Computed values

Calculations on FeRh<sub>2</sub>Zn (#123) with DFT (r2SCAN) yield an elastic shear modulus of 96.1 GPa, a Young's modulus of 250 GPa, a Poisson ratio of 0.30, a theoretical density of 10.2 g/cm3, a bulk modulus (K) of 208 GPa and a universal anisotropy factor A<sub>U</sub> of 0.36.

With r²SCAN+rVV10, we obtain for C18H14OS2 (P-1) a closest C–H contact distance of 1.08 Å, a C–C nearest-neighbor distance of 1.37 Å, a closest C–O contact distance of 1.37 Å and a closest C–S contact distance of 1.71 Å.

With hybrid DFT (HSE06), we obtain for ordered In<sub>0.75</sub>Ga<sub>0.25</sub>N (#31) a calculated band gap of 1.12 eV.

Calculations on AgGaGeSe4 (I-4) with r²SCAN+rVV10 and r²SCAN yield a peak electromechanical coupling k² of the shear thickness mode of 1.1 %, a largest effective transverse piezoelectric coefficient of a clamped film of 0.20 C/m² and an energy-harvesting figure of merit FOM_max of 0.47 GPa.

With r²SCAN+rVV10, we obtain for C<sub>26</sub>H<sub>36</sub>Br<sub>2</sub>N<sub>4</sub>O<sub>6</sub> (#2) an electric field gradient V<sub>zz</sub> at Br of 75.6 ×10²¹ V/m², an EFG asymmetry parameter η at the Br site of 0.05, a modulus of the bromine nuclear quadrupole coupling e²Qq/h of 564 MHz and a highest zero-field quadrupole resonance frequency of the Br nuclei of 282 MHz.

Calculations on AlSnSbO6 (P-31c) with DFT (r2SCAN) yield a per-atom electron population of the occupied Al(3p) states of 0.6, an occupied Al 3p band center relative to the valence band maximum of -3.66 eV, a per-atom electron population of the occupied Sn(5s) states of 0.7, an occupied Sn 5s band center relative to the valence band maximum of -6.85 eV, a per-atom electron population of the occupied Sn(5p) states of 0.9 and an occupied Sn 5p band center relative to the valence band maximum of -4.20 eV.

Calculations on ordered TaW<sub>0.75</sub>Mo<sub>0.25</sub> (#47) with DFT (r2SCAN) yield a formation energy from the elements of -0.12 eV/atom.

With r²SCAN+rVV10, we obtain for C<sub>18</sub>H<sub>16</sub>BrFO<sub>2</sub> (#1) a conduction-band effective mass 2° off the ac-plane normal of 3.0 m_e and an electron effective mass at 2° from the a axis of 12 m_e.